L12 TiAl3 by HSE03 => calculated VBM–CBM gap 0.00 eV [observed: TiAl3 (phase not stated): band gap 0 eV (metallic, no gap)]
W3Rh (#223) by SevenNet-0 (machine-learned potential) => volume per atom 15.7 Å³ per atom